Simulation summary

CdHgS2 [Pmc21]
functional: r2SCAN
lowest optical phonon at the zone centre (negative if imaginary): 22.27 cm⁻¹

TaCoKSe3 [#11]
functional: r2SCAN
net moment: 0.00 μB/atom

C22H32N12O10Zn [#2]
functional: r²SCAN+rVV10
volume: 8.6 Å³/atom

C4N5Se3 [#2], -1% (001) biaxial strain
functional: rVV10
volume: 14.5 Å³/atom

AlCdSbSe [#160], -3% (0001) biaxial strain
functional: MACE-MPA-0+D3(BJ) (machine-learned potential)
lowest optical phonon at the zone centre (negative if imaginary): 35.33 cm⁻¹

TiAl (101)/Pt (111) interface
functional: r²SCAN+rVV10
work of separation: 5.90 J/m²
shortest distance across: 2.57 Å
contact potential: -1.43 eV

thortveitite-type Y2Si2O7
functional: r2SCAN
remark: without LO-TO splitting
top optical phonon: 1082 cm-1

Zn2CuCa2N3 [#12], nonmagnetic calculation
functional: r2SCAN
volume: 15.9 Å³/atom